Computed values

C7H9FO2 (C2/c) / r2SCAN+rVV10 / mean atoms-in-molecules (AIM) charge on C 0.34 e / mean atoms-in-molecules (AIM) charge on H 0.08 e / mean atoms-in-molecules (AIM) charge on O -1.20 e / mean atoms-in-molecules (AIM) charge on F -0.68 e
Hg<sub>2</sub>MgRb<sub>3</sub>Cl<sub>9</sub> (P-3m1) / r2SCAN+rVV10 / mean atoms-in-molecules (AIM) charge on Rb 0.89 e / mean atoms-in-molecules (AIM) charge on Mg 1.74 e / mean atoms-in-molecules (AIM) charge on Hg 0.98 e / mean atoms-in-molecules (AIM) charge on Cl -0.71 e
PaZn<sub>2</sub>Br<sub>8</sub> (C2/m) / r2SCAN+rVV10 / mean atoms-in-molecules (AIM) charge on Zn 1.01 e / mean atoms-in-molecules (AIM) charge on Pa 2.30 e / mean atoms-in-molecules (AIM) charge on Br -0.54 e
Al<sub>3</sub>Ca<sub>4</sub>Si (Pmm2) / r²SCAN / mean atoms-in-molecules (AIM) charge on Ca 1.34 e / mean atoms-in-molecules (AIM) charge on Al -0.99 e / mean atoms-in-molecules (AIM) charge on Si -2.39 e
Rh<sub>2</sub>MoV (P4/mmm) / r²SCAN / mean atoms-in-molecules (AIM) charge on V 1.08 e / mean atoms-in-molecules (AIM) charge on Mo 0.55 e / mean atoms-in-molecules (AIM) charge on Rh -0.82 e
SnPt<sub>7</sub> (Fm-3m) / r²SCAN / mean atoms-in-molecules (AIM) charge on Pt -0.18 e / mean atoms-in-molecules (AIM) charge on Sn 1.25 e
C<sub>6</sub>H<sub>8</sub>CdClO<sub>3</sub>P (C2/c) / r2SCAN+rVV10 / mean atoms-in-molecules (AIM) charge on Cd 1.37 e / mean atoms-in-molecules (AIM) charge on H 0.13 e / mean atoms-in-molecules (AIM) charge on C -0.15 e / mean atoms-in-molecules (AIM) charge on P 3.45 e / mean atoms-in-molecules (AIM) charge on O -1.42 e / mean atoms-in-molecules (AIM) charge on Cl -0.67 e
SnPd<sub>9</sub>Ta<sub>2</sub> (P4/mmm) / r²SCAN / mean atoms-in-molecules (AIM) charge on Ta 1.60 e / mean atoms-in-molecules (AIM) charge on Pd -0.43 e / mean atoms-in-molecules (AIM) charge on Sn 0.65 e
RuAgNaF<sub>6</sub> (P-31c) / r²SCAN / mean atoms-in-molecules (AIM) charge on Na 0.91 e / mean atoms-in-molecules (AIM) charge on Ag 0.88 e / mean atoms-in-molecules (AIM) charge on Ru 2.18 e / mean atoms-in-molecules (AIM) charge on F -0.66 e
AuCl (I4<sub>1</sub>/amd) / r2SCAN+rVV10 / mean atoms-in-molecules (AIM) charge on Au 0.33 e / mean atoms-in-molecules (AIM) charge on Cl -0.33 e
ScTiCo4 (F-43m) / r²SCAN / mean atoms-in-molecules (AIM) charge on Sc 1.48 e / mean atoms-in-molecules (AIM) charge on Ti 1.28 e / mean atoms-in-molecules (AIM) charge on Co -0.69 e
LiCrSnS4 (Imma) / r²SCAN / mean atoms-in-molecules (AIM) charge on Li 0.88 e / mean atoms-in-molecules (AIM) charge on Cr 1.44 e / mean atoms-in-molecules (AIM) charge on Sn 1.71 e / mean atoms-in-molecules (AIM) charge on S -1.01 e